Computed values

SrSmNiO4 in I4mm was studied in DFT (PBE), where its unit cell volume equals 176.8 Å³ and its number of atoms in the cell equals 14.
Within DFT (PBEsol), V2IrC in R3m is found to have a unit cell volume (hexagonal axes, Z = 3) of 134.4 Å³.
rhombohedral Sc₄O₃N in R3̄m was studied in DFT (r2SCAN), where its unit cell volume (hexagonal axes) equals 265.9 Å³ and its number of atoms in the cell equals 24.
CuTaO3 in R-3c was studied in MACE-MPA-0 (machine-learned potential), where its unit cell volume (hexagonal axes, Z = 6) equals 341.5 Å³.
trigonal Cd₂Mg₂STe₃ in P3m1 was studied in DFT (r2SCAN), where its unit cell volume (8 atoms) equals 253.4 Å³ and its volume per atom equals 31.68 Å³.
Within DFT (r2SCAN), hexagonal Zr₂Sb in P6₃/mmc is found to have a unit cell volume (Z = 2) of 132.2 Å³ and a volume per atom of 22.03 Å³.
orthorhombic Nb₁₅Co in Cmmm was studied in DFT (r2SCAN), where its unit cell volume (Z = 2) equals 558.9 Å³.
Within DFT (PBEsol), rhombohedral K₂Li₂SrP₂ in R3̄m is found to have a unit cell volume (hexagonal axes) of 616.2 Å³ and a number of atoms in the cell of 21.
Au2In3Sb in P-4m2 was studied in HISS, where its unit cell volume equals 145.3 Å³ and its number of formula units Z equals 1.
cubic RbSrPd₄ in F4̄3m was studied in DFT-LDA, where its unit cell volume (24 atoms) equals 457.4 Å³.
K2NiF4-type Rb₂MgF₄ was studied in DFT (r2SCAN), where its unit cell volume equals 226.5 Å³ and its number of atoms in the cell equals 14.
monoclinic Ta₂Ni₇ in C2/m was studied in DFT (r2SCAN), where its unit cell volume equals 212.4 Å³, its number of atoms in the cell equals 18 and its volume per atom equals 11.80 Å³.